* SrSn2 (No. 186): r²SCAN magnetic moment per formula unit 0.00 μB
* FePbF6 (No. 148): r²SCAN magnetic moment per formula unit 4.12 μB
* L12 Ni3Pt (Pm-3m): r²SCAN magnetic moment per formula unit 2.78 μB
* CaLaAlO4 (No. 107): r²SCAN magnetic moment per formula unit 0.00 μB
* Sb5Se5S2 (C2/m): r²SCAN magnetic moment per formula unit 0.00 μB
* NaFe2BiO6 (No. 146): r²SCAN (remark: another spin order may be lower) magnetic moment per formula unit 7.99 μB
* NaCeMoO4 (No. 74): r²SCAN+U magnetic moment per formula unit 0.00 μB
* Ba5In2Al2IrO13Cl (No. 194): r²SCAN magnetic moment per formula unit 0.00 μB
* HfAu5 (No. 12): r²SCAN magnetic moment per formula unit 0.00 μB
* Ca2Sn2P3 (R-3m): r²SCAN magnetic moment per formula unit 0.00 μB
* BaPaTaO6 (P312): r²SCAN magnetic moment per formula unit 0.00 μB
* LuGa3 (No. 221): r²SCAN magnetic moment per formula unit 0.00 μB
* Li2NiP2O7 (P21): r²SCAN+U magnetic moment per formula unit 0.00 μB
* SrSiP2 (No. 122): r²SCAN magnetic moment per formula unit 0.00 μB
* KCu2VSe4 (No. 28): r²SCAN+rVV10 magnetic moment per formula unit 0.00 μB
* CrCoB (No. 69): r²SCAN magnetic moment per formula unit 1.53 μB
* CaNb3O6 (No. 71): r²SCAN magnetic moment per formula unit 0.00 μB
* Li3MnCr2O6 (No. 2): r²SCAN magnetic moment per formula unit 0.00 μB
* Sc3GeSe2 (Immm): r²SCAN magnetic moment per formula unit 0.00 μB
* Fe5AlSi4 (No. 123): r²SCAN magnetic moment per formula unit 0.00 μB
* Fe4Pt3Ni (No. 123): HSEsol (remark: another spin order may be lower) magnetic moment per formula unit 14.78 μB
* luzonite-type InGa3N4: HSE06 magnetic moment per formula unit 0.00 μB
* MgCu3H (No. 221): r²SCAN magnetic moment per formula unit 0.00 μB
* HfGe2N4 (P2/m): r²SCAN magnetic moment per formula unit 0.00 μB